## P4/nmm BaHfN₂ (001)/Fd3̄m Ge (110) heterointerface, lattice match 3
r2SCAN+rVV10 with HSE06 band edges results
valence band offset (BaHfN₂ relative to Ge): -0.560 eV
conduction band offset (BaHfN₂ relative to Ge): 0.911 eV

## K2NiF4-type CdCl₄Rb₂, Hᵢ
HSE06 results
E(+/-) - E_VBM: 3.32 eV
E_CBM - E(+/-): 1.26 eV

## Cu₂HfO₄ in P2/c
r2SCAN results
formation energy from the elements: -1.9 eV atom⁻¹

## Cr3Pt in Pm-3n
r2SCAN results
bulk modulus B0: 122 GPa

## Cl₃I₄TeV₃ in Cm
HSE06 results
theoretical lowest direct bandgap: 1.25 eV

## CGeHf₃ in Cmcm
r2SCAN results
Vzz(Ge): -1.70 ×10²¹ V/m²
electric field gradient asymmetry η at the germanium nucleus: 0.20
magnitude of the Ge quadrupole coupling constant: 8.06 MHz
highest ν_NQR(Ge): 1.34 MHz
Vzz(C): -0.48 ×10²¹ V/m²
electric field gradient asymmetry η at the carbon nucleus: 0.48

## BiSe₄Tl₂Y in P2/m
r2SCAN+rVV10 results
energy separation between the two highest valence bands: 1.06 eV

## AlIrNiY₂ in Imm2
r2SCAN results
interband imaginary permittivity ε″ at 0.5 eV: 50
interband imaginary permittivity ε″ at 0.75 eV: 44
interband imaginary permittivity ε″ at 1 eV: 27
interband imaginary permittivity ε″ at 1.25 eV: 23
interband imaginary permittivity ε″ at 1.5 eV: 20
interband imaginary permittivity ε″ at 2 eV: 16

## PSSe₃Y in P1̄, Yᵢ
r2SCAN+rVV10 with HSE06 band edges results
remark: further charges may be stable
PL FWHM (300 K, electron capture, initial charge +3): 0.29 eV

## Ba₃O₉Sc₄ in R3̄m
PBEsol results
theoretical largest eigenvalue gap in the neighborhood of the Fermi level: 3.481 eV
theoretical energy gap between occupied and unoccupied states: 3.481 eV

## AgCu₂Ni₃ in P3̄m1
PBEsol results
elastic stiffness c13: 118.0 GPa
elastic stiffness c33: 323.4 GPa
elastic stiffness c44: 57.87 GPa
maximum site-projected spin moment: 0.232 Bohr magnetons
isotropic Poisson ratio (VRH): 0.334
polycrystalline P-wave velocity: 5.335 km/s

## Ga₂Ni₉Sb in P4/mmm
r2SCAN + spin-orbit coupling results
magnetocrystalline anisotropy constant: -0.054 MJ/m³
magnetic anisotropy ΔE: -0.0058 meV per magnetic atom

## Ca₆O₈Ti in Fm3̄m, calculated at 300 K
r2SCAN results
cubic-to-harmonic force ratio in percent at classical thermal displacements: 14
% of heat-carrying phonon scattering from 4ph processes: 4
coherences' conductivity κC as a percentage of total lattice thermal conductivity: 7

## AlAmBa₂O₅ in P2₁
r2SCAN results
first-neighbor distance r(Al–O): 1.76 Å
first-neighbor distance r(Am–O): 2.21 Å
first-neighbor distance r(Ba–O): 2.62 Å

## zinc-blende AlAs in F-43m, C on As's site next to Si on Al's site
r2SCAN results
lowest energy found at a separation of 4.71 Å relative to the nearest-neighbor pair (charge state 0): -0.02 eV

## diamond-cubic Ge in Fd3̄m, (P_{Ge} + v_{Ge}) complex
HSE06 results
E(0/-) - E_VBM: 0.16 eV
E_CBM - E(0/-): 0.59 eV
E(-/2-) - E_VBM: 0.40 eV
E_CBM - E(-/2-): 0.35 eV
E(2-/3-) - E_VBM: 0.60 eV
E_CBM - E(2-/3-): 0.15 eV